[r2SCAN with HSE06 band edges] γ-manganese tetraphosphide, Si incorporated on the P sublattice (SiP), Wyck. 4a, frac. coords. 0.03 0.42 0.76, most defect-favoring growth limit: defect formation energy ΔHD,q (q = 0, EF = EV) = 1.23 eV, defect formation energy ΔHD,q (q = -1, EF = EV) = 1.27 eV